* TiAgCu2 in No. 139, lattice fixed to that of TiRhCu2: r2SCAN (remark: doubtful) c-axis unscreened plasma energy 2.026 eV